First-principles data

Formula & Symmetry & Theory & Remark & Result \\
\hline
CuO & P4₂/mmc & WC & - & unit-cell volume (4 atoms) 43.25 Å³ \\
Hf2Mo2C3 & C2/m & r2SCAN & - & unit-cell volume (Z = 2) 178.1 Å³ \\
TiNi₃ & P2₁/m & MACE-MPA-0 (machine-learned potential) & - & unit-cell volume 190.8 Å³; number of atoms in the cell 16 \\
K₂TaNbO₆ & R3m & r2SCAN & - & unit-cell volume (hexagonal axes) 385.4 Å³; number of formula units Z 3; volume per atom 12.85 Å³ \\
Y₃Rh₄Zn & P4/mmm & r2SCAN & - & unit-cell volume (8 atoms) 145.6 Å³; volume per atom 18.20 Å³ \\
MnO₂ & Pnnm & PBE+D3(BJ) & not the ground state & unit-cell volume 56.14 Å³; number of formula units Z 2; volume per atom 9.357 Å³ \\
Al2AsSb & R3m & PET-OMat-S (machine-learned potential) & - & unit-cell volume (hexagonal axes) 321.7 Å³; number of formula units Z 3 \\
Zn16PbSn8Si7P32 & P-4 & r2SCANh & - & unit-cell volume (Z = 1) 1340 Å³ \\
ZrBe₂ & Imma & r2SCAN & - & unit-cell volume 328.3 Å³; number of atoms in the cell 24 \\
Ta₂NiAl & P4mm & r2SCAN & - & unit-cell volume 60.36 Å³; number of formula units Z 1 \\
GaBP₂ & R3m & PBE & - & unit-cell volume (hexagonal axes) 193.1 Å³; number of formula units Z 3; volume per atom 16.10 Å³ \\
AlVO4 & Cmcm & AM05 & - & unit-cell volume 260.5 Å³; number of formula units Z 4 \\
Y₃Bi₅O₁₂ & I4̄3m & r2SCAN & - & unit-cell volume (80 atoms) 1326 Å³ \\
GeSi₇ & P1 & r2SCAN & - & unit-cell volume 654.1 Å³; number of formula units Z 4; volume per atom 20.44 Å³ \\
La₂Ru₂GaSi & P4mm & r2SCAN & - & unit-cell volume (Z = 1) 133.3 Å³ \\
Ga₂AlN₃ & I4̄m2 & r2SCAN & - & unit-cell volume (Z = 2) 132.8 Å³; volume per atom 11.07 Å³ \\
Au₂TaSe & R3̄m & HISS & - & unit-cell volume (hexagonal axes, 12 atoms) 240.8 Å³; volume per atom 20.07 Å³ \\
Mo5N6 & P6322 & r2SCAN & - & unit-cell volume (Z = 2) 228.8 Å³ \\
CaAg & Pm3̄m & rSCAN & - & unit-cell volume (2 atoms) 50.36 Å³; volume per atom 25.18 Å³ \\
spinel-type K₂Zn(CN)₄ & - & AM05 & - & unit-cell volume (88 atoms) 2023 Å³ \\
Fe2(NH3)2S3 & R32 & r2SCAN & - & unit-cell volume (hexagonal axes) 579.1 Å³; number of formula units Z 3 \\
Pt₄Au & R3̄m & r2SCAN & - & unit-cell volume (hexagonal axes) 235.5 Å³; number of formula units Z 3 \\
La2Ni15Rh2 & R-3m & r2SCAN & - & unit-cell volume (hexagonal axes, 57 atoms) 748.4 Å³; volume per atom 13.13 Å³ \\
Cd₂GeO₄ & I4̄2m & PBEsol+D3(BJ) & - & unit-cell volume (14 atoms) 219.4 Å³ \\